DFT results

MnLi<sub>2</sub>SbSe<sub>4</sub> (space group P2/m, no. 10) was studied in DFT (r2SCAN), where its ⟨q<sub>Bader</sub>⟩(Li) equals 0.90 e, its ⟨q<sub>Bader</sub>⟩(Mn) equals 1.21 e, its ⟨q<sub>Bader</sub>⟩(Sb) equals 1.14 e and its ⟨q<sub>Bader</sub>⟩(Se) equals -1.04 e.
Within DFT (r2SCAN), PmLiSe<sub>2</sub> (space group R-3m, no. 166) is found to have an electron effective mass in the ab plane of 0.42 m0 and an electron m* (∥ c) of 0.50 m0.
Within DFT (r2SCAN), a Zn-for-Si substitution (6-fold site) in Ni<sub>12</sub>Zr<sub>2</sub>Si<sub>7</sub> (space group P-3, no. 147) (1/14 substitution) is found to have a substitution energy of 0.73 eV.
SrCaPd2Sn4Si2 (space group C2) was studied in r2SCAN+SOC, where its density of states within about 0.2 eV of the Fermi energy equals 0.333 states/eV per atom.
Within r2SCAN+rVV10, Np<sub>2</sub>LaTl<sub>3</sub>Se<sub>6</sub> (space group C2/m, no. 12) is found to have a magnetization of 0.25 T.
Within DFT (r2SCAN), Zn<sub>2</sub>TeSe (space group P-4m2, no. 115) is found to have a Fröhlich coupling constant α<sub>h</sub> of 0.58 and a Fröhlich coupling constant α<sub>e</sub> of 0.31.
Within r2SCAN+rVV10, Cs<sub>2</sub>N<sub>2</sub>O<sub>5</sub> (space group Ima2, no. 46) is found to have a bulk modulus of 22 GPa.
NbLaCa<sub>2</sub>O<sub>6</sub> (space group C2/m, no. 12) (in the unit cell of Sr<sub>2</sub>LaNbO<sub>6</sub>) was studied in sX-LDA, where its theoretical minimum direct band gap equals 4.407 eV.
The Mössbauer signal from 237Np nuclei in ZrNpRb<sub>2</sub>O<sub>6</sub> (space group Fm-3m, no. 225) was studied in DFT (r2SCAN), where its Np Mössbauer shift δ (w.r.t. NpAl<sub>2</sub>) equals -60 mm/s and its Np Mössbauer quadrupole coupling constant e²qQ equals 0.00 mm/s.
BaZn2Ge2 (space group P4/nmm) was studied in DFT (r2SCAN), where its CIE 1976 lightness equals 76, its CIELAB a* equals -2, its CIELAB b* equals -5 and its colour coordinate C* (CIELAB) equals 5.
Al<sub>4</sub>Zn<sub>3</sub>Ca (space group P4/mmm, no. 123) was studied in DFT (r2SCAN), where its bulk modulus equals 72 GPa.
A H interstitial in Ca<sub>3</sub>TeO<sub>6</sub> (space group P2<sub>1</sub>/c, no. 14) was studied in r2SCAN with HSE06 band edges, where its emission linewidth at 300 K for hole capture by the -1 charge state equals 0.75 eV.